Calculated properties

| Formula | Symmetry | System | Functional | Result |
|---|---|---|---|---|
| Sr4AgF10 | R-3m | (01-15) surface, ending in 5 F over Sr4Ag, from the bulk band edges | HSE06 hybrid DFT | surface electron affinity 5.55 eV |
| Y3RhAgPdGa3 | P-6 | - | r2SCAN meta-GGA | ρ 7.380 g/cm³; average nearest-neighbor distance ⟨dNN⟩ 2.762 Å; unit cell dimension a 7.351 Å; lattice parameter c 3.813 Å; average distance from Pd to its 9 nearest neighbors 2.871 Å; average distance from Ag to its 9 nearest neighbors 2.935 Å |
| Ca2InGa | P4/mmm | - | r2SCAN meta-GGA | EFG tensor eigenvalue Vzz for Ca 0.10 ×10²¹ V/m²; calcium electric field gradient (EFG) asymmetry parameter 0.00; Ca NQCC (absolute value) 0.102 MHz; highest Ca NQR frequency 0.022 MHz; EFG tensor eigenvalue Vzz for In -2.29 ×10²¹ V/m²; indium electric field gradient (EFG) asymmetry parameter 0.00 |
| Ba4Mo3O10 | I4/mmm | - | r²SCAN+U | average volume per atom 14.6 A^3/atom |